Computed values

tetragonal SnTe3 (P4/nmm, No. 129) by r2SCAN+rVV10 -> Fermi-level DOS including spin-orbit effects 0.45 per eV per atom
Pd6Cu2Sb (C2/m) by DFT-r2SCAN -> Fermi-level DOS including spin-orbit effects 0.44 per eV per atom
Laves phase U2Fe3Ge by DFT-r2SCAN -> Fermi-level DOS including spin-orbit effects 1.12 per eV per atom
monoclinic SrPdAu11 (C2/m, No. 12) by DFT-r2SCAN -> Fermi-level DOS including spin-orbit effects 0.28 per eV per atom